Calculations on La4PdCu3 [Pmm2] with DFT-r2SCAN yield a conventional cell volume (8 atoms) of 202.2 Å³.

With DFT-PBEsol, we obtain for YW₄Cu₃O₁₂ [Im-3] a unit-cell volume of 429.1 Å³ and a number of atoms in the cell of 40.

Calculations on SrAg₃F₆ [Cmmm] with DFT-r2SCAN yield a cell volume of 337.0 Å³, a number of atoms in the cell of 20 and a volume per atom of 16.85 Å³.

Calculations on Lu₂TiTa₂Si₄ [P4₁2₁2] with DFT-r2SCAN yield a unit cell volume (Z = 4) of 616.0 Å³.

With SevenNet-0 (machine-learned potential), we obtain for CuAlF₄ [R-3m] a volume of the unit cell (hexagonal axes) of 193.5 Å³, a number of formula units Z of 3 and a volume per atom of 10.75 Å³.

With DFT-r2SCAN, we obtain for Sc₇Tl₃ [Immm] a unit cell volume (Z = 2) of 463.4 Å³.

Calculations on HfTiTaN₃ [P-3m1] with CHGNet 0.3.0 (machine-learned potential) yield a unit cell volume of 128.4 Å³ and a number of formula units Z of 2.

With PET-OMAD-S+D3(BJ) (machine-learned potential), we obtain for Cd₃Bi₂S₂Cl₈ [C2/m] a unit cell volume of 736.7 Å³, a number of atoms in the cell of 30 and a volume per atom of 24.56 Å³.